{"formula": "Sr3Ge2O7", "sg": "I4/mmm", "case": "-1.5% uniaxial strain along [110]", "xc": "r²SCAN", "a-axis lattice constant [Å]": 3.802, "c [Å]": 20.09, "mass density [g/cm^3]": 5.950, "avg. NN distance r_NN [Å]": 2.069, "shortest O–neighbor distance in the first coordination shell [Å]": 1.901, "largest O–ligand distance in the first coordination shell [Å]": 1.927}
{"formula": "CdAlSbS", "sg": "R3m", "case": "S vacancy", "xc": "r2SCAN+rVV10 with HSE06 band edges", "number of unpaired electrons in the 0 charge state": 0.00, "number of unpaired electrons in the -1 charge state": 1}
{"formula": "Cd3ZnTe4", "sg": "Pmn21", "case": "interstitial H", "xc": "r2SCAN+rVV10, against HSE06's band edges", "depth of the donor charge transition level from the CBM [eV]": 0.80, "E_A − E_V [eV]": 0.94, "deepest defect transition level, from the nearer of the VBM and CBM [eV]": 0.80, "ΔE_form(H_i, q = +1) at the VBM [eV]": 1.18}
{"formula": "ZrSHCl", "sg": "R3m", "case": "-2.4% uniaxial strain along [1-100]", "xc": "r2SCAN+D3(BJ)", "lowest Γ-point phonon frequency excluding acoustic modes (imaginary reported as negative) [cm^-1]": 185.0}
{"formula": "MgCd₂S₂Se", "sg": "Imm2", "xc": "DFT-LDA", "directionally averaged hole effective mass (harmonic mean) [m0]": 0.352}
{"formula": "NiLiF₄", "sg": "C2/m", "xc": "r2SCAN+U", "electron effective mass m* [m0]": 1.80}
{"formula": "In₅CaO₈", "sg": "P4₃32", "xc": "r²SCAN", "total magnetic moment per atom [μ_B/atom]": 0.0}
{"formula": "AuNi₂La₅", "sg": "I4/mcm", "xc": "r²SCAN", "La 5d partial density of states at the Fermi level per eV per La atom": 0.98, "La 4f partial density of states at the Fermi level per eV per La atom": 0.11, "Ni 3d partial density of states at the Fermi level per eV per Ni atom": 0.30, "Au 5d partial density of states at the Fermi level per eV per Au atom": 0.079}
{"formula": "In₆Pt₄Ca", "sg": "P6̄m2", "xc": "r²SCAN", "bandwidth of hyperbolic dispersion [eV]": 0.00, "mean imaginary part of the interband dielectric function from 800 to 2500 nm": 50}
{"formula": "ScSnMoO6", "sg": "P42nm", "xc": "r2SCAN+U", "electric field gradient V_zz at Mo [×10²¹ V/m²]": 7.96, "electric field gradient asymmetry η at the molybdenum nucleus": 0.77, "magnitude of the Mo quadrupole coupling constant [MHz]": 4.23, "highest nuclear quadrupole resonance frequency of molybdenum [MHz]": 1.16}
{"formula": "NiTiAs", "sg": "Pnma", "xc": "the RPA on formation and cohesion (on r2SCAN's orbitals)", "E_coh (RPA) [eV per atom]": 4.68}
{"formula": "Sn4S5Te3", "sg": "P3m1", "case": "+2% uniaxial strain along [1-100]", "xc": "rev-vdW-DF2", "density of states N(E) averaged over approximately E_F ± 0.4 eV [states/eV per atom]": 0.351, "E_strained − E_unstrained [meV per atom]": 1.618, "uniaxial stress (+ tensile, − compressive) [GPa]": 1.092}
{"formula": "Rh₆Sr₂As₅", "sg": "I4/mmm", "xc": "r²SCAN", "intensity reflection coefficient at 450 nm [%]": 45, "intensity reflection coefficient at 550 nm [%]": 49, "intensity reflection coefficient at 633 nm [%]": 50, "intensity reflection coefficient at 650 nm [%]": 50}
{"formula": "chalcopyrite MgSiAs2", "sg": "I-42d", "case": "(110) surface", "xc": "r²SCAN", "remark": "on (110), N next to Si, H to As", "activation barrier E_a for NH₃(ads) dissociation calculated with the r2SCAN functional [eV]": 1.01, "r²SCAN transition state energy for dissociative chemisorption of NH₃ [eV]": -0.327, "r2SCAN dissociative adsorption energy of NH₃ (adjacent fragments) [eV]": -1.25}
{"formula": "In₂SrBa₂O₆", "sg": "C2/m", "xc": "GGA-PBEsol", "remark": "doubtful", "directionally averaged hole effective mass (harmonic mean) [m0]": 2.216}
{"formula": "V₃Si₀.₇₅Ir₀.₂₅", "sg": "Pm3̄n", "case": "random-alloy phase", "xc": "r²SCAN", "formation energy from the elements [eV per atom]": -0.5}
{"formula": "Bi₈Te₉", "sg": "R3̄m", "case": "at 300 K", "xc": "r2SCAN+rVV10", "remark": "metallic, and in good metals electrons carry most of the heat; the lattice part leaves out scattering by electrons, so may be too high", "κ_L [W/m·K]": 1.4, "lattice contribution to thermal conductivity in the isotopically pure limit [W/m·K]": 1.4, "polycrystalline lattice thermal conductivity (100 nm grain size) [W/m·K]": 1.2, "thermal diffusivity due to phonons [mm²/s]": 1.2, "C_V/V [MJ/(m³ K)]": 1.17, "heat-capacity-weighted anharmonic phonon linewidth as a percentage of frequency": 1.9}
{"formula": "Au₃CoSc₄", "sg": "P4/mmm", "xc": "r²SCAN", "volume dependence of the magnetic moment, ∂ln m/∂ln V": 1.21, "bulk modulus −V(∂P/∂V) [GPa]": 112}
{"formula": "ordered Si₀.₅Ge₀.₅", "sg": "Pmma", "xc": "Tersoff (force field)", "E − E_ZB [meV per atom]": -1.65}
{"formula": "Ir₂RhFe", "sg": "Pmm2", "xc": "r²SCAN", "electronic density of states N(E_F) with SO coupling [per eV per atom]": 0.93, "cohesive energy including spin-orbit coupling [eV per atom]": 5.74}
{"formula": "Ti4CrN5", "sg": "R-3m", "xc": "r²SCAN", "cell volume per atom [A^3/atom]": 9}
{"formula": "Zn₂YLaAs₂O₂", "sg": "P4mm", "case": "holes in the valence band", "xc": "r2SCAN+SOC", "remark": "The undoped crystal's own electrons and holes change the coefficient by 10 μV/K or more up to 10¹⁸ per cm³ at 900 K, and the second set's often at heavier doping and lower temperature too. Those values hang on the gap, and on giving electrons and holes the same relaxation time. r2SCAN usually makes a gap too narrow. HSE06 gives these bands a gap of 1.49 eV", "(S²σ/τ)_max at room temperature subject to abs(S) ≥ 100 μV/K [×10¹⁰ W/(m K² s)]": 14}
{"formula": "MnZn₃Se₄", "sg": "P4̄3m", "xc": "r²SCAN", "maximum local spin magnetic moment μ_spin within a sphere [μ_B]": 4.28}
{"formula": "In₂Pd", "sg": "Fm3̄m", "xc": "AM05", "cell volume per atom [A^3/atom]": 21}